1. Ga$_{2}$MgS$_{4}$ (P$\bar{4}$2m, No. 111): r²SCAN shifted to the HSE06 gap ordinary refractive index at 589 nm 2.30, refractive index along the c axis at 589 nm 2.29
2. FeP$_{4}$ (C2/c, No. 15): r2SCAN meta-GGA hole effective mass at 15 degrees from the crystallographic c direction 0.79 m_0, hole effective mass along b 1.7 m_0, hole eff. mass (15° from bc-plane normal) 2.6 m_0
3. InKTe$_{2}$ (I4/mcm, No. 140): HSE06 hybrid DFT net magnetic moment μ 0.00 μ_B/atom
4. (010) Bi$_{5}$Y$_{4}$Ca surface (Immm, No. 71), Bi5Y4Ca termination above Bi5Y4Ca: r²SCAN+rVV10 surface energy 0.66 J/m^2
5. FeAsO$_{4}$ (P$\bar{1}$, No. 2), neutral Fe vacancy (VFe), Fe-rich growth conditions: r²SCAN+U change in total magnetic moment 4 μ_B
6. CuCaSbTe$_{3}$ (P2$_{1}$/m, No. 11): r²SCAN+rVV10 Pugh ratio (K/G) 2.34, longitudinal sound velocity 3.28 km/s, transverse sound velocity 1.71 km/s, v$_{m}$ 1.92 km/s, Debye temperature θ$_{D}$ 186 K, κ$_{L}$,min 0.40 W/m-K
7. Zr4FeNi (I422), Co substituting for Fe, 1 in 4: PET-OMat-S (machine-learned potential) ΔE$_{sub}$ -0.35 eV
8. Sc2WO6 (P42/mnm), Zr on Sc's site: r²SCAN with HSE06 band edges (remark: further charges may be stable) 300 K emission peak width (FWHM) for capture of a VBM hole by the 0 charge state 0.67 eV
9. BiCaSbO$_{6}$ (P$\bar{3}$1c, No. 163), CB electrons: HSE06 + SOC thermoelectric power at room temperature and a carrier density of 1e+18 cm⁻³ -394 μV/K, thermoelectric power at room temperature and a carrier density of 1e+19 cm⁻³ -205 μV/K, thermoelectric power at room temperature and a carrier density of 1e+20 cm⁻³ -66 μV/K
10. VMg$_{2}$O$_{3}$ (Immm, No. 71), [010] axis strained uniaxially by -1%: PET-OMat-S+D3(BJ) (machine-learned potential) volume per atom 9.7 Å3/atom
11. Ga$_{3}$AgTi$_{5}$ (P6$_{3}$/mcm, No. 193): r2SCAN meta-GGA occupation n_3d per Ti atom 2.9, Ti 3d-band center vs. E$_{F}$ (occupied states) -1.32 eV, occupation n_4d per Ag atom 9.7, Ag 4d-band center vs. E$_{F}$ (occupied states) -5.12 eV, occupation n_4s per Ga atom 1.2, Ga 4s-band center vs. E$_{F}$ (occupied states) -6.72 eV
12. InPS4 (I-4), interstitial H, in the growth that favours it most: r²SCAN with HSE06 band edges ΔE$_{f}$(q = +1) with the Fermi energy at the VBM -0.33 eV, ΔE$_{f}$(q = 0) with the Fermi energy at the VBM 1.97 eV, ΔE$_{f}$(q = -1) with the Fermi energy at the VBM 3.79 eV
13. AgPS$_{3}$ (C2/m, No. 12), neutral S vacancy (VS), Wyckoff position 4i (0.32, 0, 0.95), S-rich limit: r2SCAN meta-GGA defect formation energy 0.88 eV
14. α-V$_{2}$Sr$_{2}$O$_{7}$ (P$\bar{1}$, No. 2): G₀W₀@r²SCAN (with r²SCAN's spin-orbit coupling added) calculated smallest direct gap from G0W0 with spin-orbit coupling 6.04 eV, calculated minimum direct gap minus fundamental gap from G0W0 with spin-orbit coupling 0.04 eV
15. Al$_{2}$GaPdIr$_{2}$Ti$_{3}$ (Amm2, No. 38): r2SCAN meta-GGA ΔE$_{f}$ -0.86 eV per atom
16. InCuNi$_{14}$ (Amm2, No. 38): r²SCAN + SOC magnetocrystalline anisotropy K 0.22 MJ/m³, magnetocrystalline anisotropy (MCA) 0.018 meV per magnetic atom, μ₀H_a 0.96 T, magnetic hardness parameter 0.91, upper limit of the energy product 67 kJ/m³, spin magnetization 0.58 T
17. MgSnSSe, two-dimensional crystal: vdW-DF-cx wavenumber of the lowest-lying optical phonon at the Brillouin zone centre (negative if imaginary) 32.05 cm-1
18. Cd$_{5}$Ru$_{6}$P (Immm, No. 71), under an applied pressure of 10 GPa: HSE06 hybrid DFT near-Fermi-level density of states (DOS, window half-width ≈ 0.4 eV) 0.491 states/eV per atom, spin polarization near the Fermi level -27.72 %, largest local magnetic moment (spin contribution) 1.439 μ_B
19. InAgTe$_{2}$ (I$\bar{4}$2d, No. 122), Sn on the In site (SnIn): DD-RSH-CAM (+1/0) defect level above the top of the valence band 1.02 eV, (+1/0) defect level below the bottom of the conduction band 0.24 eV
20. Ta$_{4}$Sr$_{3}$O$_{12}$ (Im$\bar{3}$, No. 204): r2SCAN meta-GGA ΔE$_{f}$ -3.23 eV per atom
21. Cr$_{2}$Cs$_{3}$Cl$_{9}$ (P6$_{3}$/mmc, No. 194): r²SCAN+U+rVV10 G 9.4 GPa, E-modulus 23.7 GPa, lateral contraction ratio ν 0.26, calculated density 3.47 g/cc, bulk modulus (K) 16.2 GPa, elastic anisotropy (universal index) 0.15
22. half-Heusler NbCoSb: MS2 ΔE$_{f}$ -0.29 eV per atom
23. Ga$_{4}$Zn$_{4}$Ba$_{3}$ (Immm, No. 71): r2SCAN meta-GGA wavelength of the reflectance dip 480 nm, R$_{min}$ at the reflectivity dip 45 %
24. In$_{3}$Tl$_{2}$CsI$_{6}$ (C2/m, No. 12): r²SCAN+rVV10 ⟨q$_{Bader}$⟩(Cs) 0.80 e, ⟨q$_{Bader}$⟩(Tl) 0.59 e, ⟨q$_{Bader}$⟩(In) 0.61 e, ⟨q$_{Bader}$⟩(I) -0.63 e